- BaAs₃ (C2/m): r2SCAN + spin-orbit coupling (remark: The undoped crystal's own electrons and holes change the coefficient by 10 μV/K or more up to 10²⁰ per cm³ at 300 K, up to 10²⁰ at 600 K and up to 10²⁰ at 900 K, and the second set's often at heavier doping and lower temperature too. Those values, of which some even have their sign reversed, hang on the overlap, and on giving electrons and holes the same relaxation time. r2SCAN can close a real gap) thermoelectric power of the undoped crystal at 300 K 5 uV/K, thermoelectric power of the undoped crystal at 600 K -3 uV/K, thermoelectric power of the undoped crystal at 900 K -15 uV/K
- ordered Ba₁.₅Ca₀.₅Ge (Ibam): r2SCAN + spin-orbit coupling (remark: The undoped crystal's own electrons and holes change the coefficient by 10 μV/K or more up to 10¹⁸ per cm³ at 300 K, up to 10¹⁹ at 600 K and up to 10²⁰ at 900 K, and the second set's often at heavier doping and lower temperature too. Those values, of which some even have their sign reversed, hang on the gap, and on giving electrons and holes the same relaxation time. r2SCAN usually makes a gap too narrow. HSE06 gives these bands a gap of 0.33 eV) thermoelectric power of the undoped crystal at 300 K -128 uV/K, thermoelectric power of the undoped crystal at 600 K -64 uV/K, thermoelectric power of the undoped crystal at 900 K -41 uV/K
- ordered Mg₀.₂₅Hg₀.₅Cd₀.₂₅Se (I4̄2m): r2SCAN + spin-orbit coupling (remark: The undoped crystal's own electrons and holes change the coefficient by 10 μV/K or more up to 10¹⁸ per cm³ at 600 K and up to 10¹⁹ at 900 K, and the second set's often at heavier doping and lower temperature too. Those values, of which some even have their sign reversed, hang on the gap, and on giving electrons and holes the same relaxation time. r2SCAN usually makes a gap too narrow. HSE06 gives these bands a gap of 1.03 eV) thermoelectric power of the undoped crystal at 600 K -396 uV/K, thermoelectric power of the undoped crystal at 900 K -257 uV/K
- ZnTe (Cmcm): r2SCAN + spin-orbit coupling (remark: The undoped crystal's own electrons and holes change the coefficient by 10 μV/K or more up to 10²¹ per cm³ at 300 K, up to 10²¹ at 600 K and up to 10²¹ at 900 K, and the second set's often at heavier doping and lower temperature too. Those values hang on the overlap, and on giving electrons and holes the same relaxation time. r2SCAN can close a real gap) undoped thermopower at 300 K with ∇T along c 11 uV/K, undoped thermopower at 600 K with ∇T along c 21 uV/K, undoped thermopower at 900 K with ∇T along c 27 uV/K
- Sr₄SbAsO (I4mm): r2SCAN + spin-orbit coupling intrinsic Saa(900 K) -272 uV/K, undoped thermopower at 900 K with ∇T along c -657 uV/K
- BaTe₃ (P4̄2₁m): HSE06 + spin-orbit coupling thermoelectric power of the undoped crystal at 900 K -274 uV/K
- CdGaSbTe (R3m): HSE06 + spin-orbit coupling thermoelectric power of the undoped crystal at 300 K -457 uV/K, thermoelectric power of the undoped crystal at 600 K -272 uV/K, thermoelectric power of the undoped crystal at 900 K -195 uV/K
- ordered CaTe₀.₈Se₀.₂ (Immm): r2SCAN + spin-orbit coupling thermoelectric power of the undoped crystal at 900 K -248 uV/K